First-principles data

| crystal | symmetry | functional | remark | average nearest-neighbor distance at the 6-coordinate Fe site [angstrom] |
|---|---|---|---|---|
| V<sub>3</sub>FeP<sub>4</sub> | Pm | DFT (r2SCAN) | doubtful | 2.366 |